Simulation summary

DFT (PBEsol) predicts that ZrS2 (Fd-3m, cubic) has a conventional cell volume (Z = 16) of 1090 Å³ and a volume per atom of 22.72 Å³. r2SCAN+U predicts that Ni2FeSbO6 (R3) has a conventional cell volume (hexagonal axes) of 316.5 Å³ and a number of formula units Z of 3. DFT (PBEsol) gives dyscrasite (Ag3Sb) (Pmm2, orthorhombic) a conventional cell volume of 75.35 Å³ and a number of formula units Z of 1. r2SCAN+rVV10 predicts that TeSO (P-1, triclinic) has a conventional cell volume of 531.1 Å³ and a number of atoms in the cell of 24. DFT (PBEsol) gives SrMnCoP2 (I-4m2, tetragonal) a conventional cell volume (Z = 2) of 159.9 Å³. rev-vdW-DF2 predicts that MgGeO3 (P21/m, monoclinic) has a conventional cell volume (10 atoms) of 122.5 Å³. DFT (r2SCAN) gives YPaPu2N4 (P2/m, monoclinic) a conventional cell volume of 121.8 Å³ and a number of formula units Z of 1. r2SCAN+rVV10 gives C6H10CdN4O8S2 (P21/c, monoclinic) a conventional cell volume (62 atoms) of 634.9 Å³. hybrid DFT (HSE06) predicts that InAlS3 (R3m) has a conventional cell volume (hexagonal axes) of 349.2 Å³, a number of formula units Z of 3 and a volume per atom of 23.28 Å³. SevenNet-l3i5 (machine-learned potential) predicts that LaGaIn2O6 (R-3, rhombohedral) has a conventional cell volume (hexagonal axes) of 444.2 Å³, a number of formula units Z of 3 and a volume per atom of 14.81 Å³. r2SCAN+rVV10 predicts that Ba2MoN2 (P-1, triclinic) has a conventional cell volume of 1892 Å³ and a number of atoms in the cell of 80. r2SCAN+rVV10 predicts that TaW4Co4 (I4/mmm, tetragonal) has a conventional cell volume (18 atoms) of 241.5 Å³. DFT (r2SCAN) gives LaNi4As2 (R-3m) a conventional cell volume (hexagonal axes, 21 atoms) of 319.8 Å³. DFT (r2SCAN) predicts that NiPd2Al3 (Cmmm, orthorhombic) has a conventional cell volume of 161.2 Å³ and a number of formula units Z of 2. DFT (PBEsol) predicts that Y2CrN3 (C2/m, monoclinic) has a conventional cell volume of 151.2 Å³ and a number of atoms in the cell of 12. AM05 predicts that In4P2BiSb (P-4m2, tetragonal) has a conventional cell volume (8 atoms) of 245.7 Å³. HSE06+D3 gives B2Cl3I3 (Pm) a conventional cell volume of 304.4 Å³ and a number of formula units Z of 1. DFT (PBEsol) predicts that LiAuH2S2 (Pm) has a conventional cell volume of 93.67 Å³, a number of atoms in the cell of 6 and a volume per atom of 15.61 Å³. r2SCAN+rVV10 gives AgSbSe2 (Fd-3m, cubic) a conventional cell volume of 1501 Å³ and a number of formula units Z of 16. DFT (r2SCAN) predicts that Sr3In2Ge4 (C2/m) has a conventional cell volume of 482.2 Å³ and a number of atoms in the cell of 18. DFT (r2SCAN) gives TiAuGa (P63/mmc, hexagonal) a conventional cell volume of 98.52 Å³, a number of atoms in the cell of 6 and a volume per atom of 16.42 Å³. hybrid DFT (HSE06) predicts that CsZnInCl6 (P312, trigonal) has a conventional cell volume (Z = 1) of 291.6 Å³ and a volume per atom of 32.40 Å³. DFT (r2SCAN) gives BaSr3Au4 (Im-3m, cubic) a conventional cell volume of 457.8 Å³, a number of formula units Z of 2 and a volume per atom of 28.61 Å³. DFT (LDA) predicts that Mg2ScPd2 (C2/m, monoclinic) has a conventional cell volume of 167.1 Å³, a number of atoms in the cell of 10 and a volume per atom of 16.71 Å³. DFT (r2SCAN) gives TiMo3 (Fm-3m, cubic) a conventional cell volume (Z = 4) of 248.9 Å³ and a volume per atom of 15.56 Å³. hybrid DFT (HSE06) gives InGaAlAs3 (C2221, orthorhombic) a conventional cell volume (Z = 4) of 591.0 Å³. rVV10 gives Ga2SeS (Cm, monoclinic) a conventional cell volume of 384.2 Å³, a number of formula units Z of 4 and a volume per atom of 24.01 Å³. SevenNet-l3i5 (machine-learned potential) predicts that InHfZr2N4 (P2/m) has a conventional cell volume (Z = 1) of 100.1 Å³. EAM (force field) gives W3Ag (Pm-3m, cubic) a conventional cell volume (4 atoms) of 70.40 Å³. DFT (r2SCAN) predicts that Y2O2S (Immm, orthorhombic) has a conventional cell volume of 193.5 Å³, a number of atoms in the cell of 10 and a volume per atom of 19.35 Å³. DFT (r2SCAN) gives FeCo3 (Pm-3m) a conventional cell volume (Z = 1) of 44.24 Å³. DFT (PBE) gives La4TeS3O4 (Cm, monoclinic) a conventional cell volume (Z = 2) of 497.2 Å³.